Calculated properties

RPA on RPBE's orbitals, for r2SCAN+rVV10's lowest face predicts that AgNi₂La₂ [Cmmm] has an E_surf (RPA) of 1.01 J/m^2.